First-principles data

crystal & symmetry & functional & conventional cell volume (24 atoms) [Å³] & volume per atom [Å³] \\
\hline
HfZrO4 & I41/a & TM & 267.6 & 11.15 \\